DFT results

crystal	symmetry	method	result
Al1 Ir2 Mg1	Fm-3m, no. 225	DFT-PBEsol	unit cell volume (Z = 4) 221.1 Å³
Ba1 Bi1 Cu1	P6_3/mmc, no. 194	DFT-r2SCAN	unit cell volume (6 atoms) 185.3 Å³
wurtzite GaAs	P63mc	GFN1-xTB (tight binding)	unit cell volume 96.31 Å³; number of formula units Z 2; volume per atom 24.08 Å³
Cu3Au-type TiPt3	-	DFT-PBEsol	unit cell volume (4 atoms) 59.30 Å³
La3 S12 Sc4 Y1	Pm, no. 6	DFT-PBEsol	unit cell volume (Z = 1) 432.3 Å³
Gd1 Mn1 Ru1 Si2	I-4m2, no. 119	PET-OMat-S (machine-learned potential)	unit cell volume 164.8 Å³; number of formula units Z 2
Cr1 Mo1 V2	P4/mmm, no. 123	PET-OMat-S (machine-learned potential)	unit cell volume 53.91 Å³; number of atoms in the cell 4
Ag1 Cd2 Zr1	P4/mmm, no. 123	DFT-PBEsol	unit cell volume (Z = 1) 79.14 Å³
CaMgSi	Pnma	DFT-PBE	unit cell volume 275.0 Å³; number of atoms in the cell 12
4H-silicon carbide	-	DFT-r2SCAN	unit cell volume 83.04 Å³; number of atoms in the cell 8
TiNbRu2	Fm-3m	DFT-PBE	unit cell volume (16 atoms) 244.7 Å³
K3MnCrO8	R3m	DFT-r2SCAN	unit cell volume (hexagonal axes) 606.8 Å³; number of formula units Z 3
Mo1 Nb1 P3 Zr1	R3, no. 146	DFT-HSE06	unit cell volume (hexagonal axes) 286.9 Å³; number of atoms in the cell 18
Mg1 S1 Se2 Zn2	Cm, no. 8	DFT-r2SCAN	unit cell volume 272.5 Å³; number of formula units Z 2; volume per atom 22.71 Å³
C1 Hf1 Zr1	Imma, no. 74	DFT-r2SCAN	unit cell volume (24 atoms) 406.6 Å³; volume per atom 16.94 Å³
B2 Mo3 P2 W3	Amm2, no. 38	DFT-PBEsol	unit cell volume (20 atoms) 252.9 Å³
B2 ScRh	Pm-3m	DFT-r2SCAN	unit cell volume 33.07 Å³; number of atoms in the cell 2
Br5 Sb1 Sr4	C2/m, no. 12	DFT-PBEsol	unit cell volume (20 atoms) 743.1 Å³
B2 iron monoaluminide	-	EAM (force field)	unit cell volume 26.91 Å³; number of formula units Z 1
Ag1 Au1 Ti1	I4mm, no. 107	TM	unit cell volume 99.50 Å³; number of atoms in the cell 6; volume per atom 16.58 Å³
Ca4 O5 Zn1	I4, no. 79	DFT-r2SCAN	unit cell volume 260.4 Å³; number of formula units Z 2
Ir1 Ni2 Ta1	P4/mmm, no. 123	DFT-r2SCAN	unit cell volume (Z = 1) 52.23 Å³; volume per atom 13.06 Å³
cubic perovskite lead metastannate	-	revTPSS	unit cell volume 69.10 Å³; number of formula units Z 1; volume per atom 13.82 Å³
Ni1 Sn5 Y3	P-62m, no. 189	DFT-PBEsol	unit cell volume (9 atoms) 212.7 Å³